Computed values

MoRu2Zn (space group #123); r²SCAN; interband ε2 (3 eV) 29; interband ε2 (5 eV) 10
AgCu2InS4 (space group #121); r²SCAN; shear modulus 14.9 GPa; Young's modulus 41.9 GPa; Poisson ratio 0.41; density 4.83 g/cm³; hydrostatic bulk modulus 74.9 GPa; universal anisotropy index 2.4